At the DFT (r2SCAN) level, tetragonal Nb-Mo-Ir compound Nb₂MoIr (P4/mmm, no. 123) shows a unscreened plasma energy of free electrons of 5.81 eV, a least unscreened plasma energy over polarisations of 5.54 eV, a lowest plasmon of 11.81 eV, a plasmonic quality −ε1/ε2 at 633 nm of 0.28, a sunlight absorbed by an opaque piece of 35 % and a daylight through a 10 nm film of 13 %. According to hybrid DFT (HSE06), Ga on Hf's site next to Ti on Hf's site in HfZrO4 (Pc) (an ordered alloy) (remark: the host may rearrange around Ga_Hf–Ti_Hf(+1)) has a net spin moment (charge +1) of 2 μB. According to DFT (r2SCAN), orthorhombic lithium zirconium fluoride (Li₄ZrF₈) (Pnma, no. 62) has an electron density of states mass of 6.7 m_e, an effective density of conduction states at 300 K of 4.3e+20 per cm³, a distance to the next conduction band of 0.00 eV, a hole mass of 4.0 m_e, a hole density of states mass of 7.5 m_e and an effective density of valence states at 300 K of 5.1e+20 per cm³. According to DFT (r2SCAN), orthorhombic cesium silver fluoride (CsAgF₅) (Immm, no. 71) has a formation energy of -1.70 eV/atom. At the r2SCAN+rVV10 level, hexagonal W₃MoTe₂Se₆ (P6̄m2, no. 187) shows an energy above hull of 45 meV/atom, a cohesive energy of 4.86 eV/atom, a density of 8.73 g/cm³ and a formation energy with spin-orbit coupling of -0.472 eV/atom. According to DFT (r2SCAN), tetragonal barium rhodium copper antimonide (BaRhCuSb₂) (P4/nmm, no. 129) has a formation energy of -0.62 eV/atom. In experiments on CdS (phase not stated), the band gap is 2.42 eV (direct, bulk). In experiments on CdS (sphalerite, F-43m), the band gap is 2.42 eV (298 K). At the GW (G₀W₀@r2SCAN) level, hexagonal CdS (cadmium monosulfide) (P6₃mc, no. 186) shows a calculated least direct gap of 2.43 eV, a quasiparticle weight at valence top of 0.77, a quasiparticle weight at conduction bottom of 0.81, a calculated band gap with spin-orbit coupling of 2.42 eV and a calculated least direct gap with spin-orbit coupling of 2.42 eV. At the rVV10 level, orthorhombic Nb₄TeS (Imma, no. 74) shows a density of states within about 0.4 eV of the Fermi level of 0.660 states/eV per atom, a highest zone-centre vibration of the computed cell of 299.7 cm⁻¹ and an energy of mixing from Nb2Te and Nb2S in the P4/nmm structure of -7.461 meV/atom. According to DFT (r2SCAN), orthorhombic Mg₃SeS₂ (Immm, no. 71) (evaluated at temperature T = 300 K) has a lattice thermal conductivity (a) of 6.7 W/(m K), a lattice thermal conductivity (b) of 6.3 W/(m K) and a lattice thermal conductivity (c) of 5.5 W/(m K). According to B3LYP, Ag2WO4 (Pnn2) has a volume of 15.0 Å³/atom. At the r2SCAN+rVV10 level, Nd3Au3Sb4 (I-43d) (at 600 K) shows a lattice thermal conductivity of 0.88 W/(m K), an isotopically pure lattice thermal conductivity of 0.93 W/(m K), a lattice thermal conductivity in 100 nm grains of 0.70 W/(m K), a lattice thermal diffusivity of 0.54 mm²/s, an isochoric heat capacity of 1.63 MJ/(m³ K) and a heat capacity weighted anharmonic linewidth percent of frequency of 2.9. According to DFT (r2SCAN), tetragonal Ru-Ga compound RuGa₃ (P4₂/mnm, no. 136) has an electron mass (in the ab plane) of 1.0 m_e and an electron mass (along c) of 0.63 m_e. At the DFT (r2SCAN) level, orthorhombic Rh-Ir compound RhIr₂ (Immm, no. 71) shows a field gradient Vzz (Rh) of 1.18 ×10²¹ V/m² and a field gradient's asymmetry (Rh) of 0.59. According to DFT (r2SCAN), monoclinic Ac₂PdSiO₆ (P2₁/c, no. 14) has a net magnetic moment of 0.00 μB/atom. According to DFT (r2SCAN), tetragonal Y-Pt-Ag-Al compound Y₂Pt₄AgAl₃ (P4̄m2, no. 115) has a states at Fermi level with spin-orbit coupling of 0.46 per eV per atom. According to DFT (r2SCAN), ScRhCuSn (F-43m) has a nearest neighbours (Cu–Sn) of 2.77 Å, a nearest neighbours (Rh–Sn) of 2.77 Å and a nearest neighbours (Sc–Rh) of 2.77 Å.